First-principles data

formula, symmetry, method, result
GaPt2Ca2, "C2/c, No. 15", DFT-r2SCAN, DOS at the Fermi level (SOC included) 0.27 per eV per atom
UMn2K2S6, "C2/m, No. 12", DFT-r2SCAN, DOS at the Fermi level (SOC included) 0.16 per eV per atom
VIrTe4, "Pmn21, No. 31", r2SCAN+rVV10, DOS at the Fermi level (SOC included) 0.34 per eV per atom
CuSn4S8, F-43m, DFT-r2SCAN, DOS at the Fermi level (SOC included) 0.23 per eV per atom
TbOs2Si2, I4/mmm, DFT-r2SCAN, DOS at the Fermi level (SOC included) 0.51 per eV per atom
SrAu2, Imma, DFT-r2SCAN, DOS at the Fermi level (SOC included) 0.29 per eV per atom
AuPd8Si2, "P1, No. 1", DFT-r2SCAN, DOS at the Fermi level (SOC included) 0.40 per eV per atom
SnPdNiY, "F-43m, No. 216", DFT-r2SCAN, DOS at the Fermi level (SOC included) 0.56 per eV per atom
Al4NbHf, "F-43m, No. 216", DFT-r2SCAN, DOS at the Fermi level (SOC included) 0.33 per eV per atom; cohesion energy calculated with SO coupling 4.89 eV per atom
AlZn2Au7, "P3m1, No. 156", DFT-r2SCAN, DOS at the Fermi level (SOC included) 0.30 per eV per atom
Sn7Pd4La3, "C2/m, No. 12", DFT-r2SCAN, DOS at the Fermi level (SOC included) 0.49 per eV per atom
Al3CuIrCoHf3, "P-6, No. 174", DFT-r2SCAN, DOS at the Fermi level (SOC included) 0.21 per eV per atom; cohesion energy calculated with SO coupling 5.53 eV per atom
SnNi, "P6/mmm, No. 191", DFT-r2SCAN, DOS at the Fermi level (SOC included) 0.61 per eV per atom
AlMnOs2, "Fm-3m, No. 225", DFT-r2SCAN, DOS at the Fermi level (SOC included) 0.40 per eV per atom; cohesion energy calculated with SO coupling 5.91 eV per atom
Pd4MgCa2Sb3, "P-4m2, No. 115", DFT-r2SCAN, DOS at the Fermi level (SOC included) 0.42 per eV per atom
Zn2Au5Sr2, "P4/mmm, No. 123", DFT-r2SCAN, DOS at the Fermi level (SOC included) 0.29 per eV per atom
Pt2ScY, "P4/mmm, No. 123", DFT-r2SCAN, DOS at the Fermi level (SOC included) 0.55 per eV per atom; cohesion energy calculated with SO coupling 5.84 eV per atom
IrV2Si, "Immm, No. 71", DFT-r2SCAN, DOS at the Fermi level (SOC included) 0.57 per eV per atom; cohesion energy calculated with SO coupling 5.68 eV per atom
FeHf2B2, "P4/mbm, No. 127", DFT-r2SCAN, DOS at the Fermi level (SOC included) 0.32 per eV per atom; cohesion energy calculated with SO coupling 6.46 eV per atom
RhPtIn2, P4/mmm, DFT-r2SCAN, DOS at the Fermi level (SOC included) 0.37 per eV per atom
SnLa5Te4, "I4/m, No. 87", r2SCAN+rVV10, DOS at the Fermi level (SOC included) 0.54 per eV per atom
TaTe3, Cmcm, r2SCAN+rVV10, DOS at the Fermi level (SOC included) 0.43 per eV per atom
AlTaMn2, "P4/mmm, No. 123", DFT-r2SCAN, DOS at the Fermi level (SOC included) 0.59 per eV per atom; cohesion energy calculated with SO coupling 4.55 eV per atom
Ba3Pt2Au3, Cmcm, DFT-r2SCAN, DOS at the Fermi level (SOC included) 0.23 per eV per atom
Sr4Pt, Cmce, r2SCAN+rVV10, DOS at the Fermi level (SOC included) 0.65 per eV per atom
AuAgTe4, "P2/c, No. 13", r2SCAN+rVV10, DOS at the Fermi level (SOC included) 0.04 per eV per atom
Sn2GaPd4, "P1, No. 1", DFT-r2SCAN, DOS at the Fermi level (SOC included) 0.29 per eV per atom
Sn4CoY2, "Amm2, No. 38", DFT-r2SCAN, DOS at the Fermi level (SOC included) 0.54 per eV per atom
Ir2Re, "Cmcm, No. 63", DFT-r2SCAN, DOS at the Fermi level (SOC included) 0.52 per eV per atom
AuPd4Mg2Sb, "R-3m, No. 166", DFT-r2SCAN, DOS at the Fermi level (SOC included) 0.36 per eV per atom
TiBiS3, "Pnma, No. 62", r2SCAN+rVV10, DOS at the Fermi level (SOC included) 0.24 per eV per atom
Hg3Rb5F12, "P-62m, No. 189", DFT-r2SCAN, DOS at the Fermi level (SOC included) 0.41 per eV per atom